Calculated properties

We ran non-SCC DFTB (tight binding) on SiC (I212121) and found that its cell volume V (16 atoms) is 194.1 Å³. We ran revTPSS on Mg₅PdSn (P4/mmm) and found that its volume of the unit cell is 147.6 Å³ and its number of formula units Z is 1. When cubic CsPbF3 (Pm-3m) is calculated with PBE+SOC, the unit cell volume (5 atoms) is 115.1 Å³. We ran DFT-r2SCAN on La7Pd3 (P63mc) and found that its unit cell volume (Z = 2) is 616.0 Å³ and its volume per atom is 30.80 Å³.